Calculated properties

With r2SCAN+U, we obtain for K2NaUBr6 (P21/c) a V/N of 35 A^3/atom.
Calculations on SrIrAl3 (Imma) with r2SCAN meta-GGA yield a V/N of 21 A^3/atom.